{"compound": "Sn2CdBeAs4(110)", "space_group": "I-42m, #121", "system": "outermost layer a half-occupied layer of As, subsurface 2 Sn and, on the other side, outermost layer a half-occupied layer of As, subsurface BeCdAs2", "method": "r2SCAN+rVV10", "surface energy γ̄ (mean of top and bottom surfaces) [J/m2]": 0.98, "mean surface stress (fxx + fyy)/2 (tension positive) [N/m]": 0.8}
{"compound": "RuAl (110) on a NiAl (110) substrate, lattice match 2", "method": "r2SCAN+rVV10", "work per unit area to separate the interface into two free surfaces [J/m2]": 4.18, "shortest interfacial contact distance [angstrom]": 2.50, "Φ(film) − Φ(substrate) [eV]": -0.0298}
{"compound": "barium bismuth oxyborate (BaBiBO4)", "space_group": "P21/m, #11", "method": "DFT (r2SCAN)", "B 2p PDOS per atom integrated over occupied states": 0.9, "centre of gravity of the occupied B 2p states with respect to the top of the valence band [eV]": -4.71, "O 2p PDOS per atom integrated over occupied states": 5.1, "centre of gravity of the occupied O 2p states with respect to the top of the valence band [eV]": -2.59}
{"compound": "ZnMgSi2As4", "space_group": "Pc, #7", "method": "r2SCAN+D3(BJ)", "me* [mₑ]": 0.31}
{"compound": "SnIrCoMg", "space_group": "F-43m, #216", "system": "-1.5% biaxial strain in the (110) plane", "method": "revTPSS", "net spin moment [μB/atom]": 0.12}
{"compound": "KLiAl2I8", "space_group": "P-3", "method": "r2SCAN+rVV10", "cell volume per atom [A^3/atom]": 38.5}
{"compound": "Fe4Zr3Si4", "space_group": "Immm, #71", "method": "DFT (r2SCAN)", "compression modulus [GPa]": 152}
{"compound": "non-crystalline SiBSrOx (Si:B:Sr = 60:29:11)", "method": "r2SCAN with HSE06's shift", "remark": "a learned potential made the glass", "calculated band gap energy by the Tauc method [eV]": 7.161, "refractive index n at λ = 633 nm": 1.516}
{"compound": "Sn2CaS4", "space_group": "Ama2, #40", "system": "neutral tin on the sulfur site (4-fold site), 28-atom cell", "method": "hybrid DFT (HSE06)", "avg. 1NN radial relaxation around the defect (+ outward, − inward) [angstrom]": 0.401, "maximum host-atom displacement [angstrom]": 1.259}
{"compound": "K3GeO3NH2(001)", "space_group": "P-1, #2", "system": "outermost layer K, subsurface K and O, from the bulk band edges", "method": "DFT (r2SCAN)", "surface electron affinity (EA) [eV]": -0.84}
{"compound": "AgPd2Ba2", "space_group": "Immm, #71", "method": "DFT (r2SCAN)", "shortest Pd–Ag distance [angstrom]": 2.84, "shortest Ba–Pd distance [angstrom]": 3.23}
{"compound": "Al2SbAs", "space_group": "P-4m2", "system": "3 + 3 superlattice", "method": "DFT (PBEsol)", "directionally averaged lattice thermal conductivity κL at room temperature [W m⁻¹ K⁻¹]": 22.13, "κ_lat ⊥ c at room temperature [W m⁻¹ K⁻¹]": 25.95, "c-axis κ_lat at room temperature [W m⁻¹ K⁻¹]": 14.49, "average lattice thermal conductivity of the isotopically pure crystal at room temperature [W m⁻¹ K⁻¹]": 22.34}